orthorhombic Sc2Te [Pnma]; r2SCAN meta-GGA; rms vibrational amplitude of Sc in the a direction at 298 K: 0.091 Å; rms displacement of Sc along the b axis at 298 K: 0.098 Å; rms displacement of Sc along c at 298 K: 0.087 Å; rms vibrational amplitude of Te in the a direction at 298 K: 0.084 Å; rms displacement of Te along the b axis at 298 K: 0.080 Å; rms displacement of Te along c at 298 K: 0.085 Å
alpha-PtNa2O3 [C2/c]; r2SCAN meta-GGA; rms vibrational amplitude of O in the a direction at 298 K: 0.073 Å; rms displacement of O along the b axis at 298 K: 0.074 Å; rms displacement of O along c at 298 K: 0.075 Å
diopside (calcium magnesium disilicate) [C2/c]; r2SCAN meta-GGA; rms vibrational amplitude of Si in the a direction at 298 K: 0.059 Å; rms displacement of Si along the b axis at 298 K: 0.064 Å; rms displacement of Si along c at 298 K: 0.059 Å; rms vibrational amplitude of O in the a direction at 298 K: 0.077 Å; rms displacement of O along the b axis at 298 K: 0.080 Å; rms displacement of O along c at 298 K: 0.076 Å
CsPSeS2 [Immm]; r²SCAN+rVV10; rms vibrational amplitude of Cs in the a direction at 298 K: 0.159 Å; rms displacement of Cs along the b axis at 298 K: 0.170 Å; rms displacement of Cs along c at 298 K: 0.182 Å; rms vibrational amplitude of P in the a direction at 298 K: 0.140 Å; rms displacement of P along the b axis at 298 K: 0.171 Å; rms displacement of P along c at 298 K: 0.138 Å